Computed values

At the HSE06 level, zinc tin oxide (Zn2SnO4) [R-3, no. 148] shows a cell volume V (hexagonal axes, Z = 18) of 1647 Å³. At the r2SCAN level, vanadium molybdenum nitride (V3MoN4) [P-4m2, no. 115] shows a unit-cell volume of 74.24 Å³ and a number of formula units Z of 1. At the LDA level, Pb5Se3Te2 [Immm, no. 71] shows a conventional cell volume of 581.2 Å³, a number of formula units Z of 2 and a volume per atom of 29.06 Å³. According to r2SCAN, Sr2BN2Br [R-3m, no. 166] has a cell volume V (hexagonal axes) of 392.5 Å³ and a number of atoms in the cell of 18. At the HSEsol level, chromium sulfide (CrS) [P6_3/mmc, no. 194] (remark: not the ground state) shows a cell volume V (Z = 2) of 64.78 Å³. At the r2SCAN level, Ba2PdAu intermetallic [P4/mmm, no. 123] shows a conventional cell volume (Z = 1) of 121.0 Å³. According to r2SCAN, Li5Rh3In8 intermetallic [Pm-3m, no. 221] has a cell volume (Z = 1) of 276.2 Å³ and a volume per atom of 17.26 Å³. According to optB88-vdW, MoP [P-6m2] has a volume of the conventional unit cell (2 atoms) of 29.41 Å³. At the PBEsol level, Au2PdIn intermetallic [P4/mmm, no. 123] shows a cell volume V (Z = 1) of 68.10 Å³ and a volume per atom of 17.02 Å³. According to r2SCAN, aluminum niobium oxide (AlNbO3) [P-6m2, no. 187] has a volume of the conventional unit cell of 50.75 Å³ and a number of atoms in the cell of 5. According to r2SCAN, InCs2SbI6 [Fm-3m, no. 225] has a unit-cell volume (Z = 4) of 1916 Å³. According to r2SCAN, thallium actinium oxide (TlAc3O6) [Cmc2_1, no. 36] has a unit cell volume of 734.4 Å³ and a number of atoms in the cell of 40.